TiCoRhGe [F4̄3m] by r²SCAN → Ti magnetic moment 0.07 μ_B, Co magnetic moment 1.62 μ_B, Rh magnetic moment 0.33 μ_B, Ge magnetic moment 0.05 μ_B
Ni₂AuZn [P4/mmm] by r²SCAN → Ni magnetic moment 0.41 μ_B, Au magnetic moment 0.03 μ_B
TiFeCo₆ [P4/mmm] by r²SCAN → Ti magnetic moment -0.70 μ_B, Fe magnetic moment 3.02 μ_B
Mn4Ni4GeSi3 [Pm] by r²SCAN → Ge magnetic moment -0.11 μ_B